DFT results

CrIr4 (space group I4/m); PBEsol+DMFT; electronic heat capacity coefficient γ: 13.930 mJ/(mol K²)
rock-salt titanium(IV) carbide (TiC); PBEsol, harmonic, at constant volume; harmonic heat capacity at 298 K by PBEsol: 33.6 J/(mol K) [experimental value: heat capacity 34 J/(mol K) (298 K)]
Hf4CoZn (space group P4/mmm); PBEsol+DMFT; electronic heat capacity coefficient γ: 12.792 mJ/(mol K²)
ZrCuIn (space group P-62m); r²SCAN; energy above hull: 17 meV/atom; cohesive energy: 4.31 eV/atom; states at Fermi level: 0.37 per eV per atom; unenhanced Sommerfeld coefficient: 2.61 mJ/(mol K²); density: 8.10 g/cm³
antiperovskite Sc3InN; PET-OMAD-S (machine-learned potential); mean linear thermal expansion coefficient at 300 K: 8.968 10⁻⁶/K; mean Grüneisen parameter at 300 K: 1.382; heat capacity at constant pressure at 300 K: 110.20 J/(mol K); entropy at 298.15 K: 127.10 J/(mol K)
Tb2Rh3Sn5 (space group Cmc21); r²SCAN (remark: 4f levels left out); energy above hull: 0.0 meV/atom; states at Fermi level: 0.40 per eV per atom; unenhanced Sommerfeld coefficient: 9.3 mJ/(mol K²); density: 9.64 g/cm³; formation energy with spin-orbit coupling: -0.762 eV/atom
GdCoSi3 (space group Fmm2); PBEsol+DMFT; electronic heat capacity coefficient γ: 3.930 mJ/(mol K²)
Sr2RuH6 (space group Fm-3m); r²SCAN; vibrational entropy (50 K): 12.6 J/(mol K); vibrational entropy (100 K): 42.3 J/(mol K); vibrational entropy (200 K): 90.9 J/(mol K); vibrational entropy (298 K): 129.6 J/(mol K); vibrational entropy (600 K): 225.9 J/(mol K); vibrational entropy (1000 K): 319.5 J/(mol K)
LaAg3(CN)6·3H2O (space group P6_3/mcm); r²SCAN+rVV10; isochoric heat capacity (50 K): 123 J/(mol K); isochoric heat capacity (100 K): 230 J/(mol K); isochoric heat capacity (200 K): 370 J/(mol K); isochoric heat capacity (298 K): 430 J/(mol K); isochoric heat capacity (600 K): 495 J/(mol K); isochoric heat capacity (1000 K): 538 J/(mol K)
Hf10Ga6N (space group P-31m); r²SCAN; energy above hull: 0.0 meV/atom; cohesive energy: 5.75 eV/atom; states at Fermi level: 0.77 per eV per atom; unenhanced Sommerfeld coefficient: 30.8 mJ/(mol K²); density: 11.92 g/cm³; formation energy with spin-orbit coupling: -0.724 eV/atom
MgVBr6 (space group R-3), +1.5% biaxial strain in the (0001) plane; PBEsol+DMFT; electronic heat capacity coefficient γ: 75.680 mJ/(mol K²)
LiErS2 (space group R-3m); r²SCAN; isochoric heat capacity (50 K): 21.6 J/(mol K); isochoric heat capacity (100 K): 55.2 J/(mol K); isochoric heat capacity (200 K): 84.0 J/(mol K); isochoric heat capacity (298 K): 92.0 J/(mol K); isochoric heat capacity (600 K): 97.6 J/(mol K); isochoric heat capacity (1000 K): 99.2 J/(mol K)
diiron trioxide (Fe2O3) (space group C2/m), element: Fe; harmonic phonons (r²SCAN+U, with PBEsol+U's Born charges); ratio of the lowest phonon gap's upper edge to its lower (1 if there is no gap) by r2SCAN+U: 1; zero-point energy by r2SCAN+U: 68.1 meV per atom; vibrational entropy at 298 K by r2SCAN+U: 87.0 J/(mol K); harmonic heat capacity at 298 K by r2SCAN+U: 95.0 J/(mol K); mean frequency of Fe's vibrations by r2SCAN+U: 255 cm⁻¹; mean force constant of Fe by r2SCAN+U: 270 N/m [experimental value: Fe2O3 (haematite, R-3c): heat capacity 103.85 J/(mol K) (298 K); Fe2O3 (hematite, R-3c): standard entropy 90 J/(mol K) (298 K)]
Y2Pt2Bi (space group P4/mbm); r²SCAN; energy above hull: 79 meV/atom; cohesive energy: 5.54 eV/atom; states at Fermi level: 0.43 per eV per atom; unenhanced Sommerfeld coefficient: 5.05 mJ/(mol K²); density: 11.34 g/cm³; formation energy with spin-orbit coupling: -1.107 eV/atom
Mg2(SO3)(SO4) (space group P-1); r²SCAN; vibrational entropy (50 K): 15 J/(mol K); vibrational entropy (100 K): 51 J/(mol K); vibrational entropy (200 K): 124 J/(mol K); vibrational entropy (298 K): 188 J/(mol K); vibrational entropy (600 K): 337 J/(mol K); vibrational entropy (1000 K): 464 J/(mol K)
Mg2Ag4In (space group P1); r²SCAN; energy above hull: 78 meV/atom; cohesive energy: 2.55 eV/atom; states at Fermi level: 0.29 per eV per atom; unenhanced Sommerfeld coefficient: 4.83 mJ/(mol K²); density: 7.21 g/cm³
VSi2C3 (space group Cmc2_1), Cmc21 order with 44% unlike pairs; PBEsol+DMFT; electronic heat capacity coefficient γ: 12.642 mJ/(mol K²)
Ru3Ni2Co2 (space group R-3m); PBEsol+DMFT; electronic heat capacity coefficient γ: 56.588 mJ/(mol K²)
MgNiSnO4 (space group Imma); r²SCAN+U; vibrational entropy (50 K): 4.9 J/(mol K); vibrational entropy (100 K): 22.4 J/(mol K); vibrational entropy (200 K): 71.4 J/(mol K); vibrational entropy (298 K): 118.3 J/(mol K); vibrational entropy (600 K): 222.6 J/(mol K); vibrational entropy (1000 K): 307.3 J/(mol K)
YNbGe (space group P4/nmm); r²SCAN; energy above hull: 0.0 meV/atom; cohesive energy: 5.57 eV/atom; states at Fermi level: 0.32 per eV per atom; unenhanced Sommerfeld coefficient: 2.28 mJ/(mol K²); density: 6.63 g/cm³
La6MnGe2S14 (space group P3); r²SCAN; vibrational entropy (50 K): 74 J/(mol K); vibrational entropy (100 K): 237 J/(mol K); vibrational entropy (200 K): 524 J/(mol K); vibrational entropy (298 K): 727 J/(mol K); vibrational entropy (600 K): 1109 J/(mol K); vibrational entropy (1000 K): 1398 J/(mol K)
Co2Ag3Ru3 (space group Amm2); PBEsol+DMFT; electronic heat capacity coefficient γ: 40.552 mJ/(mol K²)
Mn2SnS6 (space group C2/m); r²SCAN+rVV10; vibrational entropy (50 K): 18.0 J/(mol K); vibrational entropy (100 K): 61.2 J/(mol K); vibrational entropy (200 K): 158.4 J/(mol K); vibrational entropy (298 K): 234.0 J/(mol K); vibrational entropy (600 K): 380.7 J/(mol K); vibrational entropy (1000 K): 494.1 J/(mol K)
Ba2LaSnS5 (space group Cmc21); r²SCAN+rVV10; energy above hull: 56 meV/atom; cohesive energy: 4.99 eV/atom; states at Fermi level: 0.05 per eV per atom; unenhanced Sommerfeld coefficient: 1.17 mJ/(mol K²); density: 4.55 g/cm³; formation energy with spin-orbit coupling: -1.929 eV/atom